Computed values

orthorhombic Au$_{4}$InGaSn$_{2}$ (Imma) / r²SCAN / absorption cross section per unit volume of a small sphere in water from 400 to 700 nm: 6.6 μm²/μm³ / absorption cross section per unit volume of a small sphere in water from 700 to 1350 nm: 1.8 μm²/μm³